Simulation summary

Formula  Symmetry  Method  Sizes of spin moments (with spin-orbit coupling, Cu) [μB]  Net spin moment (with spin-orbit coupling) [μB per formula unit]
monoclinic TlCu2ZrF8  C2/m, no. 12  r2SCAN+U  0.41  0.99